## tetragonal MoO2(101) contact to hexagonal InGaO3(0001)
r2SCAN+rVV10 with HSE06 band edges results
remark: this method failed a lab check: a barrier's change between two metals on one substrate
n-SBH: -0.470 eV
p-SBH: 3.77 eV

## monoclinic K2MgZn2Se4 (No. 12), at 300 K
r2SCAN+rVV10 results
a-axis lattice thermal conductivity: 0.75 W/m·K
b-axis lattice thermal conductivity: 1.3 W/m·K
κL,c: 0.58 W/m·K

## CuCNO (P63mc)
HSE06+BSE results
lowest direct exciton binding energy: 0.628 eV
reflectivity at 589 nm: 12.42 %
RI at 589 nm: 2.088

## marcasite-type osmium diphosphide, at 300 K
r2SCAN meta-GGA results
force from third-order IFCs as % of that from second-order IFCs at classical thermal displacements: 10
percentage contribution of four-phonon processes to the scattering of heat-carrying phonons: 1
percentage contribution of tunneling to thermal conductivity: 0.00

## In2SiSeS2 (P-1)
r2SCAN+rVV10 results
E above hull: 107 meV atom⁻¹
cohesive energy: 3.70 eV per atom
crystallographic density Dx: 4.30 g/cm^3

## cubic Mn2RhGa (No. 216), Ga_Mn⁰ (next to 4 Mn and 4 Rh), 32-atom cell, from the pure elements
N12 results
remark: not the ground state; doubtful: it includes the strain energy of another functional's geometry
E_form: -1.39 eV

## hexagonal Nb2GaN (No. 194), Zn_Ga, 12.5% Zn
DFT (PBEsol) results
lattice parameter a: 3.116 Å
unit-cell parameter c: 13.25 Å
average of the 12 shortest interatomic distances from the doping site: 2.962 Å
volume change per atom: -0.075 %

## trigonal Y2H2ClI3 (No. 156)
rVV10 results
V/N: 25.0 Å3/atom

## tetragonal Zr4PtAl (No. 97)
r2SCAN meta-GGA results
main component Vzz of the EFG tensor at Zr: -7.26 ×10²¹ V/m²
electric field gradient asymmetry η at the zirconium nucleus: 0.99
Zr quadrupolar coupling magnitude: 30.9 MHz
highest NQR transition frequency for Zr: 8.19 MHz
main component Vzz of the EFG tensor at Al: 1.66 ×10²¹ V/m²
electric field gradient asymmetry η at the aluminum nucleus: 0.00

## Ruddlesden-Popper Sr3Fe2O6
r2SCAN+U results
n-type DOS effective mass: 1.2 m_0
CB effective density of states at 300 K: 3.4e+19 per cm³
separation between the lowest conduction band and the next one of the same spin: 0.36 eV
hole effective mass mh*: 1.3 m_0
valence band DOS mass: 5.7 m_0
VB effective density of states at 300 K: 3.4e+20 per cm³

## (100)-oriented orthorhombic Ti3Sn2O10 surface (No. 35), top layer 5 O, then Ti6Sn4O10
r2SCAN meta-GGA results
outward relaxation of surface O atoms relative to the slab center: 0.05 Å

## trigonal HgCd2S2Te (No. 156)
PET-MAD-S 1.6 (machine-learned potential) results
lowest optical phonon frequency at Γ (imaginary shown as negative): 16.48 cm-1

## orthorhombic La3Ni2In7 (No. 65)
r2SCAN+DMFT at 600 K with a fixed double counting results
magnetic-ion character at the poorer band edge in DMFT, set to 0 if gapless or if a wide band determines the gap: 0.00 %

## C substituting for Si at the C49-TiSi2(021)/Si(110) interface, 0.6×10¹⁴ per cm²
r2SCAN meta-GGA results
remark: an idealized interface; this method failed its lab check
ΔSBH for electrons (doped − undoped): 0.00 eV

## cubic BaTaO3 (No. 221)
PBEsol+U results
density of states within about 0.2 eV of the Fermi energy: 0.229 states/eV per atom
G_Hill: 99.96 GPa
Young's modulus (Voigt–Reuss–Hill average): 256.4 GPa
C11: 388.6 GPa
C12: 100.2 GPa
C44: 77.94 GPa

## Mn2PdB (Cmcm)
DFT (PBEsol) results
V/N: 10.6 Å3/atom